DFT results

[MS-PBEl] AlLiTe2O8 (C2/m, #12): unit cell volume = 331.7 Å³, number of formula units Z = 2
[PBEsol0+SOC] Cd2Hg2SeTe3 (R3m): unit cell volume (hexagonal axes) = 772.9 Å³, number of formula units Z = 3